Computed values

HSE06+D3(BJ) run on tetragonal Ti4SnGeAs2Te4 (space group I-42m, #121), 4.5 GPa finished: average volume per atom = 18 Å^3/atom
r2SCAN run on Ca2MnRh4Ge3 (space group P-4m2) finished: average volume per atom = 18 Å^3/atom